First-principles data

Mg$_{14}$MnVO$_{16}$ (magnesium manganese vanadium oxide) (P4/mmm)
functional: r2SCAN+U
elastic constant C$_{11}$: 311 GPa
elastic constant C$_{12}$: 95.6 GPa
elastic constant C$_{13}$: 95.4 GPa
elastic constant C$_{33}$: 312 GPa
elastic constant C$_{44}$: 142 GPa
elastic constant C$_{66}$: 141 GPa

Y2Al3Si2 (C2/m)
functional: DFT (r2SCAN)
elastic constant C$_{44}$: 91.0 GPa
elastic constant C$_{55}$: 69.6 GPa
elastic constant C$_{66}$: 70.2 GPa
elastic constant C$_{15}$: 3.9 GPa
elastic constant C$_{25}$: 3.6 GPa
elastic constant C$_{35}$: 4.2 GPa

BaZnO$_2$ (barium zinc oxide) (Pnma)
functional: DFT (r2SCAN)
elastic constant C$_{44}$: 33.1 GPa
elastic constant C$_{55}$: 32.3 GPa
elastic constant C$_{66}$: 31.8 GPa

Ti-Ni-In compound Ti$_2$Ni$_9$In (P4/mmm)
functional: DFT (r2SCAN)
elastic constant C$_{11}$: 276 GPa
elastic constant C$_{12}$: 164 GPa
elastic constant C$_{13}$: 158 GPa
elastic constant C$_{33}$: 278 GPa
elastic constant C$_{44}$: 125 GPa
elastic constant C$_{66}$: 133 GPa

C$_{15}$H$_{23}$NO$_5$ (P1)
functional: r2SCAN+rVV10
elastic constant C$_{44}$: 9.5 GPa
elastic constant C$_{55}$: 10.5 GPa
elastic constant C$_{66}$: 6.6 GPa
elastic constant C$_{14}$: 2.7 GPa
elastic constant C$_{15}$: -6.0 GPa
elastic constant C$_{16}$: 1.7 GPa

Mg-Ag-Au compound Mg$_2$Ag$_2$Au (C2/m)
functional: DFT (r2SCAN)
elastic constant C$_{11}$: 126 GPa
elastic constant C$_{12}$: 80.2 GPa
elastic constant C$_{13}$: 53.6 GPa
elastic constant C$_{22}$: 103 GPa
elastic constant C$_{23}$: 72.6 GPa
elastic constant C$_{33}$: 127 GPa

RhPd$_3$Si$_4$ (rhodium palladium silicide) (Pm)
functional: DFT (r2SCAN)
elastic constant C$_{44}$: 102 GPa
elastic constant C$_{55}$: 107 GPa
elastic constant C$_{66}$: 87.3 GPa
elastic constant C$_{15}$: 1.2 GPa
elastic constant C$_{25}$: 1.3 GPa
elastic constant C$_{35}$: 0.9 GPa

Cu$_2$AlSnSe$_4$ (copper aluminum tin selenide) (I$\bar{4}$2m)
functional: DFT (r2SCAN)
elastic constant C$_{11}$: 80.1 GPa
elastic constant C$_{12}$: 52.8 GPa
elastic constant C$_{13}$: 51.7 GPa
elastic constant C$_{33}$: 72.0 GPa
elastic constant C$_{44}$: 22.7 GPa

Na$_5$AgAs$_2$ (sodium silver arsenide) (P6$_3$/mmc)
functional: r2SCAN+rVV10
remark: elastically unstable
elastic constant C$_{11}$: 53.2 GPa
elastic constant C$_{12}$: 19.7 GPa
elastic constant C$_{13}$: 7.2 GPa
elastic constant C$_{33}$: 76.4 GPa
elastic constant C$_{44}$: -5.5 GPa

FeSi (iron silicide) (P2$_1$/c)
functional: DFT (r2SCAN)
elastic constant C$_{44}$: 136 GPa
elastic constant C$_{55}$: 106 GPa
elastic constant C$_{66}$: 139 GPa
elastic constant C$_{15}$: 0.8 GPa
elastic constant C$_{25}$: 15.9 GPa
elastic constant C$_{35}$: -7.1 GPa

NdMoReO$_8$ (neodymium molybdenum rhenium oxide) (P2$_1$/c)
functional: DFT (r2SCAN)
elastic constant C$_{46}$: -4.9 GPa

CuZr$_2$Te$_4$ (copper zirconium telluride) (Fd$\bar{3}$m)
functional: r2SCAN+rVV10
elastic constant C$_{11}$: 93.7 GPa
elastic constant C$_{12}$: 52.8 GPa
elastic constant C$_{44}$: 21.7 GPa

C$_{14}$H$_{13}$AgF$_6$N$_5$P (P$\bar{1}$)
functional: r2SCAN+rVV10
elastic constant C$_{24}$: 0.4 GPa
elastic constant C$_{25}$: 1.4 GPa
elastic constant C$_{26}$: 2.2 GPa
elastic constant C$_{34}$: -1.9 GPa
elastic constant C$_{35}$: 13.4 GPa
elastic constant C$_{36}$: 2.8 GPa

ClMoO$_4$Yb (P$\bar{1}$)
functional: DFT (r2SCAN)
elastic constant C$_{44}$: 29.8 GPa
elastic constant C$_{55}$: 20.9 GPa
elastic constant C$_{66}$: 44.0 GPa
elastic constant C$_{14}$: -3.3 GPa
elastic constant C$_{15}$: -5.9 GPa
elastic constant C$_{16}$: 13.1 GPa

Sc3IrZn2 (Cmmm)
functional: DFT (r2SCAN)
elastic constant C$_{44}$: 79.2 GPa
elastic constant C$_{55}$: 79.5 GPa
elastic constant C$_{66}$: 33.2 GPa

Ni$_2$Pd$_3$O$_8$ (nickel palladium oxide) (C2/m)
functional: r2SCAN+U
elastic constant C$_{11}$: 175 GPa
elastic constant C$_{12}$: 85.3 GPa
elastic constant C$_{13}$: 120 GPa
elastic constant C$_{22}$: 311 GPa
elastic constant C$_{23}$: 115 GPa
elastic constant C$_{33}$: 289 GPa